We ran r²SCAN on Sc$_{2}$MgAg$_{3}$ (P$\bar{3}$m1) and found that its worst-axis ρ$_{0λ}$ is 15.6 ×10⁻¹⁶ Ω m². We ran r²SCAN on LuYO$_{3}$ (P6$_{3}$/mmc) and found that its strongest infrared line wavenumber is 262 cm⁻¹, its integrated molar absorption coefficient of the strongest IR band is 1871 km/mol, its total integrated IR intensity is 3946 km/mol and its highest polar longitudinal optical phonon frequency is 653 cm⁻¹. When Rh5Al2As (Pbam) is calculated with r²SCAN, the worst-axis ρ$_{0λ}$ is 22.1 ×10⁻¹⁶ Ω m². When Ni3N (P6322) (+2.4% biaxial strain in the (10-10) plane, other dimensions held) is calculated with BEEF-vdW, the D(E) averaged from about 0.2 eV below to about 0.2 eV above E$_{F}$ is 0.703 states/eV per atom, the strain energy is 13.48 meV/atom and the mean in-plane stress σ$_{∥}$ (positive = tensile) is 8.273 GPa. We ran r²SCAN on Hf$_{4}$FeRu$_{3}$ (Pmmm) and found that its magnitude of the Fe spin magnetic moment with spin-orbit coupling is 1.08 μB. We ran r²SCAN+rVV10 on ScB$_{3}$S$_{6}$ (P2$_{1}$/c) and found that its ΔE$_{f}$ is -0.9 eV/atom. We ran r²SCAN+rVV10 on Cs2Cu2ZrS4 (C222) and found that its E above hull is 44 meV/atom, its E$_{coh}$ is 4.39 eV/atom and its theoretical density is 4.45 g/cc. We ran r²SCAN on the (112) surface of LiMg3Co4Mn8S16 (P-4m2) and found that its E$_{surf}$ is 0.7 J/m^2. When the ScRh$_{3}$(100) (Pm$\bar{3}$m)/BaO(100) (Fm$\bar{3}$m) interface is calculated with r²SCAN+rVV10, the minimum atom–atom distance between film and substrate is 2.06 Å and the potential step due to the interface dipole is 3.28 eV. We ran r²SCAN on MnRhVSe4 (P1) and found that its rigidity modulus is 33.8 GPa, its Young's modulus is 86.1 GPa, its transverse contraction ratio is 0.27, its theoretical density is 6.26 g/cc, its B is 61.8 GPa and its elastic anisotropy index Aᵁ is 0.50. When a (100) slab of CaZnSbF (P4/nmm) (terminated by CaZnSbF over CaZnSbF) is calculated with r²SCAN, the E$_{surf}$ is 0.6 J/m^2. We ran r²SCAN on LiPaUO$_{6}$ (Pbcn) and found that its theoretical density is 8.68 g/cc, its formation energy ΔE$_{cp}$ relative to the most competing phases is 26 meV/atom and its E$_{coh}$ is 6.72 eV/atom. When NiGeO$_{3}$ (R3c) (with the lattice vectors of NiSnO$_{3}$) is calculated with PET-OMat-S (machine-learned potential), the softest optical mode frequency at q = 0 (negative if unstable) is 94.19 cm⁻¹. We ran r²SCAN on Rb$_{3}$Zn$_{4}$As$_{4}$Br (P4/mmm) and found that its theoretical density is 4.79 g/cc, its formation energy ΔE$_{cp}$ relative to the most competing phases is 21 meV/atom, its E$_{coh}$ is 2.42 eV/atom and its N(E$_{F}$) is 0.20 per eV per atom. We ran r²SCAN+rVV10 shifted to the HSE06 gap on Cs$_{4}$Au$_{2}$BiSb (Amm2) and found that its long-wavelength refractive index is 2.72, its optical permittivity ε$_{opt}$ is 7.40, its n(589 nm) is 3.68, its birefringence Δn at long wavelengths is 0.520, its double refraction for 589 nm light is 1.545 and its direct absorption onset at α = 1 μm⁻¹ is 1.88 eV. When a N substitutional on O in K$_{2}$Na$_{4}$Be$_{2}$O$_{5}$ (P4$_{2}$/mnm) (lattice site 8j, frac. coords. 0.23 0.23 0.36, grown under conditions where the defect forms most readily) is calculated with r²SCAN with HSE06 band edges, the E$_{form}$ at the VBM (q = +1) is 1.54 eV, the E$_{form}$ at the VBM (q = 0) is 1.77 eV and the E$_{form}$ at the VBM (q = -1) is 4.96 eV.